DFT results

Compound; Symmetry; Method; Energy relative to the composition-weighted average of Rb6OTe2 and K6OTe2 in their Fm-3m forms [meV/atom]
K5RbOTe2; I4mm, No. 107; MS0; 2.437